First-principles data

According to r²SCAN, Ca₅Ge₃O₁₁ (P1̄) has a vibrational free energy (50 K) of 66 meV/atom, a vibrational free energy (100 K) of 64 meV/atom, a vibrational free energy (200 K) of 55 meV/atom, a vibrational free energy (298 K) of 38 meV/atom, a vibrational free energy (600 K) of -51 meV/atom and a vibrational free energy (1000 K) of -223 meV/atom.
According to r2SCAN+rVV10, C12H12N2O6 (P-1) has a vibrational free energy (50 K) of 204 meV/atom, a vibrational free energy (100 K) of 203 meV/atom, a vibrational free energy (200 K) of 197 meV/atom, a vibrational free energy (298 K) of 188 meV/atom, a vibrational free energy (600 K) of 140 meV/atom and a vibrational free energy (1000 K) of 41 meV/atom.
At the r²SCAN level, BaRuSbO6 (P312) shows a vibrational free energy (50 K) of 67 meV/atom, a vibrational free energy (100 K) of 64 meV/atom, a vibrational free energy (200 K) of 54 meV/atom, a vibrational free energy (298 K) of 36 meV/atom, a vibrational free energy (600 K) of -54 meV/atom and a vibrational free energy (1000 K) of -229 meV/atom.
At the r²SCAN level, antifluorite Mg₂C shows a vibrational free energy (50 K) of 64 meV/atom, a vibrational free energy (100 K) of 63 meV/atom, a vibrational free energy (200 K) of 56 meV/atom, a vibrational free energy (298 K) of 42 meV/atom, a vibrational free energy (600 K) of -38 meV/atom and a vibrational free energy (1000 K) of -201 meV/atom.
At the r2SCAN+rVV10 level, Cs₂ThCl₆ (P3̄m1) shows a vibrational free energy (50 K) of 20 meV/atom, a vibrational free energy (100 K) of 11 meV/atom, a vibrational free energy (200 K) of -19 meV/atom, a vibrational free energy (298 K) of -62 meV/atom, a vibrational free energy (600 K) of -235 meV/atom and a vibrational free energy (1000 K) of -524 meV/atom.
At the r²SCAN level, half-Heusler ScNiSb shows a vibrational free energy (50 K) of 34 meV/atom, a vibrational free energy (100 K) of 31 meV/atom, a vibrational free energy (200 K) of 16 meV/atom, a vibrational free energy (298 K) of -11 meV/atom, a vibrational free energy (600 K) of -134 meV/atom and a vibrational free energy (1000 K) of -357 meV/atom.
At the r²SCAN level, Yb₂O₂(CN₂) (P3̄m1) shows a vibrational free energy (50 K) of 83 meV/atom, a vibrational free energy (100 K) of 82 meV/atom, a vibrational free energy (200 K) of 72 meV/atom, a vibrational free energy (298 K) of 55 meV/atom, a vibrational free energy (600 K) of -32 meV/atom and a vibrational free energy (1000 K) of -200 meV/atom.
At the r2SCAN+U level, Ca₂Mo₃O₈ (P6₃mc) shows a vibrational free energy (50 K) of 66 meV/atom, a vibrational free energy (100 K) of 65 meV/atom, a vibrational free energy (200 K) of 56 meV/atom, a vibrational free energy (298 K) of 41 meV/atom, a vibrational free energy (600 K) of -44 meV/atom and a vibrational free energy (1000 K) of -211 meV/atom.
At the r²SCAN level, AgPtO₂ (P2/m) shows a vibrational free energy (50 K) of 58 meV/atom, a vibrational free energy (100 K) of 55 meV/atom, a vibrational free energy (200 K) of 39 meV/atom, a vibrational free energy (298 K) of 16 meV/atom, a vibrational free energy (600 K) of -92 meV/atom and a vibrational free energy (1000 K) of -291 meV/atom.
At the r²SCAN level, Y₅Ir₃ (P4/ncc) shows a vibrational free energy (50 K) of 20 meV/atom, a vibrational free energy (100 K) of 14 meV/atom, a vibrational free energy (200 K) of -13 meV/atom, a vibrational free energy (298 K) of -52 meV/atom, a vibrational free energy (600 K) of -214 meV/atom and a vibrational free energy (1000 K) of -489 meV/atom.
At the r²SCAN level, Zn₄MnS₅ (P3m1) shows a vibrational free energy (50 K) of 39 meV/atom, a vibrational free energy (100 K) of 35 meV/atom, a vibrational free energy (200 K) of 19 meV/atom, a vibrational free energy (600 K) of -129 meV/atom and a vibrational free energy (1000 K) of -349 meV/atom.
At the r2SCAN+rVV10 level, laurionite-type Ba(OH)I shows a vibrational free energy (50 K) of 91 meV/atom, a vibrational free energy (100 K) of 86 meV/atom, a vibrational free energy (200 K) of 64 meV/atom, a vibrational free energy (298 K) of 34 meV/atom, a vibrational free energy (600 K) of -97 meV/atom and a vibrational free energy (1000 K) of -325 meV/atom.
According to r2SCAN+rVV10, RhBr3 (C2/m) has a vibrational free energy (50 K) of 28 meV/atom, a vibrational free energy (100 K) of 23 meV/atom, a vibrational free energy (200 K) of 1 meV/atom, a vibrational free energy (298 K) of -32 meV/atom, a vibrational free energy (600 K) of -177 meV/atom and a vibrational free energy (1000 K) of -428 meV/atom.
According to r2SCAN+rVV10, Rb₂MnP₂S₆ (P2₁/c) has a vibrational free energy (50 K) of 41 meV/atom, a vibrational free energy (100 K) of 36 meV/atom, a vibrational free energy (200 K) of 15 meV/atom, a vibrational free energy (298 K) of -15 meV/atom, a vibrational free energy (600 K) of -147 meV/atom and a vibrational free energy (1000 K) of -380 meV/atom.
At the r2SCAN+rVV10 level, Mg₂Al₂S₅ (P3̄m1) shows a vibrational free energy (50 K) of 49 meV/atom, a vibrational free energy (100 K) of 47 meV/atom, a vibrational free energy (200 K) of 36 meV/atom, a vibrational free energy (298 K) of 16 meV/atom, a vibrational free energy (600 K) of -85 meV/atom and a vibrational free energy (1000 K) of -278 meV/atom.
According to r²SCAN, CdGeO₃ perovskite has a vibrational free energy (50 K) of 64 meV/atom, a vibrational free energy (100 K) of 63 meV/atom, a vibrational free energy (200 K) of 54 meV/atom, a vibrational free energy (298 K) of 37 meV/atom, a vibrational free energy (600 K) of -50 meV/atom and a vibrational free energy (1000 K) of -222 meV/atom.